{"compound": "Lu₂MgSiO₆", "space_group": "I4/m", "method": "SevenNet-0 (machine-learned potential)", "conventional cell volume (Z = 2) [Å³]": 203.8}
{"compound": "Ca₃MgSi₂O₈ (tricalcium magnesium disilicate)", "space_group": "P2₁/c", "method": "DFT (r2SCAN)", "conventional cell volume [Å³]": 655.2, "number of formula units Z": 4, "volume per atom [Å³]": 11.70}
{"compound": "CSbO₃", "space_group": "R3̄m", "method": "r2SCAN+D3(BJ)", "conventional cell volume (hexagonal axes, Z = 6) [Å³]": 385.3}
{"compound": "Hg₂CuZr", "space_group": "F4̄3m", "method": "DFT (PBEsol)", "conventional cell volume (Z = 4) [Å³]": 291.1, "volume per atom [Å³]": 18.19}